First-principles data

At the r²SCAN level, Zr3Ru2NiGa3 in P-62m shows an enthalpy of formation of -0.67 eV atom⁻¹.

At the PET-OMAD-S (machine-learned potential) level, Sc2GaN3 in Pmmn shows a cell volume per atom of 10.6 Å³/atom.

At the r²SCAN level, the (100) surface of Ga2La3Ni4 in No. 12 (half a plane of La termination above Ni) shows a surface energy γ of 1.07 J/m2.

At the r²SCAN with HSE06 band edges level, the O self-interstitial in LiO2Pr in No. 14 (remark: further charges may be stable) shows a zero-phonon line for hole capture in charge state -1 of 2.51 eV, a lattice reorganization energy λ (h⁺ capture, initial q = -1) of 2.04 eV, an average vibrational quantum for hole capture by a center of charge -1 of 27 meV, a lower limit of the Huang-Rhys parameter for hole capture at q = -1 of 76.0 and a classical barrier ΔE_b for non-radiative hole capture in the -1 charge state of 0.03 eV.

At the r²SCAN level, HfNb2Cr8Al in R3m shows a bulk modulus B of 220 GPa.

At the r²SCAN with HSE06 band edges level, a Cr-for-Mg substitution in Al2MgO4 in No. 63 (at the allowed chemical potentials that minimize its formation energy) shows a charge-state +2 formation energy (E_F at the VB maximum) of -3.71 eV, a charge-state +1 formation energy (E_F at the VB maximum) of -2.58 eV, a charge-state 0 formation energy (E_F at the VB maximum) of 1.26 eV and a charge-state -1 formation energy (E_F at the VB maximum) of 7.90 eV.

According to HSE12s, the (010) surface of Cr3C in Pnma (13.2 Å film) has a DOS within ~0.2 eV of E_F of 0.550 states/eV per atom.

At the r²SCAN+U level, Co3F4O2 in No. 14 shows a bulk modulus B of 140 GPa.

According to r²SCAN+rVV10, C3Pb3Si2 in No. 42 has a DOS within ~0.2 eV of E_F of 0.565 states/eV per atom.

According to r²SCAN, VPdPt in Pmmn (2 + 2 superlattice) has a crystallographic density D_x of 13.68 g/cm^3, an average nearest-neighbour interatomic distance of 2.663 angstrom, an a of 2.721 angstrom, a cell parameter along the b axis of 8.322 angstrom, a c-axis lattice parameter of 7.560 angstrom and an average bond length from Pt to its 12 closest atoms of 2.726 angstrom.

At the r²SCAN+U level, CoF3 in No. 15 shows a magnetic moment of 0.00 μB per atom.

At the r²SCAN+rVV10 level, C16H12FNO2S in No. 2 shows an enthalpy of formation of -0.13 eV atom⁻¹.

According to r²SCAN, B6Fe2Y5 in No. 166 has a logarithmic volume derivative of the magnetic moment of 3.52 and an incompressibility K of 76.1 GPa.

According to r²SCAN+rVV10, Ca5MgCl12 in C2/m has a m_h* (⊥ ab plane) of 0.81 m0, a hole mass along the a-axis of 3.5 m0 and a b-axis hole effective mass of 3.5 m0.

According to r²SCAN with HSE06 band edges, Te vacancy in Ba4Nb2TeO12 in R3m (in the growth that favours it most) has a charge-state -1 formation energy (E_F at the VB maximum) of 6.06 eV, a charge-state -2 formation energy (E_F at the VB maximum) of 8.63 eV, a charge-state -3 formation energy (E_F at the VB maximum) of 12.24 eV, a charge-state -4 formation energy (E_F at the VB maximum) of 15.08 eV and a charge-state -6 formation energy (E_F at the VB maximum) of 22.00 eV.

At the r²SCAN level, CdSSeZn in No. 156 shows a conduction-band effective mass of 0.15 m0.

According to r²SCAN with HSE06 band edges, a Ta-for-Zr substitution in monoclinic O2Zr (at the allowed chemical potentials that minimize its formation energy) has a charge-state +1 formation energy (E_F at the VB maximum) of -3.77 eV and a charge-state -1 formation energy (E_F at the VB maximum) of 5.88 eV.

According to r²SCAN, Ir2La3PtZn3 in No. 189 has an enthalpy of formation of -0.77 eV atom⁻¹.

According to r²SCAN, CuRh3Y4 in No. 123 has a cell volume per atom of 20.1 Å³/atom.

According to r²SCAN, the (001) surface of Cu2MgS4Si in No. 121 (half a plane of Cu termination above 2 S) has a change in distance of the outermost Cu atoms from the slab midplane on relaxation of -0.99 angstrom.

At the r²SCAN with HSE06 band edges level, a K-for-Ba substitution in Ba2O6SrW in No. 148 shows a number of unpaired electrons (q = +1) of 0.00, a number of unpaired electrons (q = 0) of 1 and a number of unpaired electrons (q = -1) of 0.00.

According to r²SCAN, Pt8Ga2Sn in C2/m has an unscreened Drude ħω_p of 4.19 eV, a smallest principal Drude plasma energy ħω_p of 3.80 eV, a lowest plasmon energy of 20.88 eV, a localized surface plasmon resonance quality factor −ε_1/ε_2 at 633 nm of 0.28, a solar absorptance of an opaque sample of 38 % and a T_vis of a 10 nm film of 24 %.

At the r²SCAN level, B2CrMo2 in No. 127 shows a number of 4d electrons per molybdenum atom in filled states of 5.1, an occupied Mo 4d band centre relative to E_F of -3.70 eV, a number of 3d electrons per chromium atom in filled states of 5.0, an occupied Cr 3d band centre relative to E_F of -2.44 eV, a number of 2p electrons per boron atom in filled states of 2.5 and an occupied B 2p band centre relative to E_F of -4.67 eV.

At the r²SCAN level, PbSnTe2 in No. 59 shows a cell volume per atom of 33.6 Å³/atom.